Simulation summary

tetragonal CaAu2F8 in I422 by DFT (r2SCAN) -> shortest Au–F distance 1.94 angstrom, shortest Ca–F distance 2.37 angstrom
AgMoO2(PO4) in P21/c, S on O's site, site 4e at 0.04 0.16 0.76 by r2SCAN with HSE06 band edges -> number of unpaired spins in charge state +4 0.00, number of unpaired spins in charge state +3 1, number of unpaired spins in charge state +2 0.00, number of unpaired spins in charge state +1 1, number of unpaired spins in charge state 0 0.00
CdZnS2 in P-4m2, S on Cd's site, in the growth that favours it most by r2SCAN with HSE06 band edges (remark: further charges may be stable) -> defect formation enthalpy with the Fermi energy at midgap 1.80 eV
stannite Cu2ZnGeSe4, V_Ge, at the allowed chemical potentials that minimize its formation energy by r2SCAN with HSE06 band edges -> formation energy at the VBM for charge state +2 2.91 eV, formation energy at the VBM for charge state +1 3.14 eV, formation energy at the VBM for charge state -1 3.67 eV, formation energy at the VBM for charge state -2 3.90 eV, formation energy at the VBM for charge state -3 5.01 eV
trigonal La9Al3N2 in P-3m1, Cd_Al (site 2 of 2), sublattice concentration 1/6 by rev-vdW-DF2 -> density of states within about 0.4 eV of the Fermi energy 0.868 states/eV per atom
monoclinic Ti6Nb2Bi in P2_1/m by DFT (r2SCAN) -> Ti-3d N(E_F) per eV per Ti atom 0.90, Nb-4d N(E_F) per eV per Nb atom 0.69, Bi-6s N(E_F) per eV per Bi atom 0.018, Bi-6p N(E_F) per eV per Bi atom 0.14
triclinic KSnO2 in P-1 by DFT (r2SCAN) -> VB1–VB2 splitting 0.28 eV
cubic AgRhCuSi in F-43m by DFT (PBEsol) -> bulk modulus B 190 GPa